Calculated properties

Mn$_{2}$Au (#139) | r2SCAN | shear modulus G: 55 GPa | Young's modulus of elasticity: 141 GPa
TiPtGeSi (#6) | LDA (remark: doubtful: it includes the strain energy of another functional's geometry) | enthalpy of formation: -0.57 eV/atom
chalcopyrite CuBSe$_{2}$ | r2SCAN | band-gap shift per unit pressure: -19.8 meV/GPa | computed volume deformation potential of the band gap a$_{V}$: 1.93 eV | computed dE_g^dir/d ln V: 1.93 eV | modulus of hydrostatic compression: 97.7 GPa
WSi$_{2}$/Si(111) Schottky contact, with Mo segregated at the interface | r2SCAN | interface energy: 1.38 J/m2